crystal  space group  functional  result
InKS  Cmcm  DFT-PBEsol  cell volume V 346.6 Å³; number of atoms in the cell 12
S₂SeZn₃  P31m  Stillinger-Weber (force field)  cell volume V 252.0 Å³; number of atoms in the cell 12; volume per atom 21.00 Å³
ThMg  P4/nmm  DFT-r2SCAN  unit-cell volume 112.8 Å³; number of formula units Z 2; volume per atom 28.20 Å³
Ga₂H₂Yb  P3̄m1  DFT-r2SCAN  volume of the unit cell 67.50 Å³; number of formula units Z 1